Calculated properties

Task: estimate the PBE result for HoOs₂Sn₂ in I4/mmm, tetragonal (remark: another spin order may be lower).
Answer: total spin moment 3.55 μB/formula unit

Task: estimate the r²SCAN+rVV10 result for CrSiTeO7 in P-1 (remark: the magnetic order is undecided).
Answer: net moment per formula unit 2.0 μB

Q: What does HSE06 give for Hg2ZnTe3 in Cc?
A: The net moment is 0.00 μB per formula unit.

Q: What does r2SCAN give for CoNi₃Pd₄ in C2/m, monoclinic?
A: The net magnetic moment per formula unit is 6.10 μB.

Q: What does HSE06 give for h-BN-type magnesium oxide?
A: The net moment is 0.00 μB per formula unit.

Q: What does r2SCAN give for Fe4AlGe in Pmc21?
A: The magnetic moment is 9.75 μB/formula unit.

Q: What does r2SCAN give for CePdPb in P-62m, hexagonal?
A: The net magnetic moment is 1.07 μB/formula unit.

Q: What does PBE give for SbFeNi₂O₆ in R3, rhombohedral (remark: doubtful; other calculations of this phase find no net moment)?
A: The total magnetic moment per formula unit is 5.0 μB.